Calculations on the (10-11) surface of ScCrN2 [R-3m] (ending in half a plane of Cr over N) with DFT (r2SCAN) yield a γ_surf of 2.55 J/m².

Calculations on the (021) surface of K2U3O8(IO3)4 [P-1] with DFT (r2SCAN) yield a γ_surf of 0.30 J/m².

With DFT (r2SCAN), we obtain for the (001) facet of Mo3CoB3 [Cmcm] (terminated by a half-occupied layer of Co, with MoB beneath) a γ_surf of 3.72 J/m².

With r2SCAN+U, we obtain for the (0001) facet of Ba2La2CoTe2O12 [R-3] (Ba-terminated, with 3 O beneath) a γ_surf of 0.52 J/m².

With DFT (r2SCAN), we obtain for the (120) facet of wurtzite-stannite CZGS (CuS-terminated, with ZnS and CuS beneath) a γ_surf of 0.33 J/m².

With DFT (r2SCAN), we obtain for the (0001) surface of Sc2Ir3Al [P-3m1] a γ_surf of 2.46 J/m².

With vdW-DF-cx, we obtain for the (010) surface of Hf3Pt2PdZnIn2 [Amm2] (12.9 Å film) (remark: doubtful: it includes the strain energy of another functional's geometry) a γ_surf of 2.03 J/m².

With DFT (r2SCAN), we obtain for the (10-12) surface of Li2BaSrSb2 [P-3m1] a γ_surf of 0.62 J/m².